Computed values

## triclinic Ag<sub>5</sub>Cl<sub>2</sub>F<sub>5</sub> [P-1]
r2SCAN meta-GGA results
distance to the convex hull: 15 meV/atom
cohesive energy of the solid: 2.84 eV/atom
electronic density of states at the Fermi level N(E<sub>F</sub>): 0.17 per eV per atom
Sommerfeld parameter γ from the bare DOS at E<sub>F</sub>: 4.8 mJ/(mol K²)
calculated density: 5.89 g/cm³